| Formula | Space group | Functional | Result |
|---|---|---|---|
| manganese aluminum | No. 221 | PET-OMat-S (machine-learned potential) | cell volume V 25.32 Å³; number of formula units Z 1 |
| bismuth tantalate | No. 141 | r2SCAN | cell volume V (Z = 4) 378.7 Å³ |
| CoRuSi₂ | No. 99 | PBEsol | cell volume V (4 atoms) 48.07 Å³; volume per atom 12.02 Å³ |
| ZnCoF₆ | No. 148 | r2SCAN+U | cell volume V (hexagonal axes, Z = 3) 269.8 Å³ |
| Mo4N3 | Imm2 | r2SCAN | cell volume V (14 atoms) 151.9 Å³ |
| Nb₅In | No. 65 | r2SCAN | cell volume V (12 atoms) 221.8 Å³ |
| CrWFe2Ga4Ge4 | I-42m | LDA | cell volume V 352.1 Å³; number of atoms in the cell 24; volume per atom 14.67 Å³ |
| TiRuPtAl | P4mm | OFR2 | cell volume V 57.21 Å³; number of formula units Z 1; volume per atom 14.30 Å³ |
| Cd₅STe₄ | No. 119 | r2SCAN | cell volume V 661.7 Å³; number of formula units Z 2 |
| YNiGe₂ | No. 63 | MACE-MPA-0 (machine-learned potential) | cell volume V 289.1 Å³; number of atoms in the cell 16 |
| bcc tantalum metal | - | r2SCAN+D4 | cell volume V 35.96 Å³; number of atoms in the cell 2 |
| Ti2TaTc | P4mm | r2SCAN+rVV10 | cell volume V 65.56 Å³; number of atoms in the cell 4 |
| HfNb2Mn | Immm | PBEsol | cell volume V (Z = 2) 131.4 Å³ |
| MnPd₇₂Si₂₃ | No. 1 | PBEsol | cell volume V (Z = 1) 1363 Å³; volume per atom 14.20 Å³ |
| YKSTe | R3m | r2SCAN | cell volume V (hexagonal axes) 370.3 Å³; number of atoms in the cell 12 |
| VWGe4 | C2/m | HISS | cell volume V (Z = 2) 172.1 Å³; volume per atom 14.34 Å³ |